Computed values

ZrPt8Al2 (space group Immm) by r2SCAN -> N(EF) including spin-orbit coupling 0.56 per eV per atom, SOC-corrected cohesive energy 5.70 eV atom⁻¹
C₆H₁₂N₄OS (space group P1̄) by r2SCAN+rVV10 -> hole eff. mass (17° from [101̄]) 4.4 mₑ, hole effective mass at 22° from the normal to the ac plane 7.3 mₑ, hole eff. mass (18° from [111]) 14 mₑ
BaSbO₂Br (space group Cmcm) by G0W0 from r2SCAN, with spin-orbit coupling where it matters, averaged at 300 K, over all directions -> average hole effective mass (G0W0) 2.788 mₑ
intermetallic Mn₂Co₃Al (space group Cmmm) by LDA (remark: doubtful: it includes the strain energy of another functional's geometry) -> formation enthalpy -0.2 eV atom⁻¹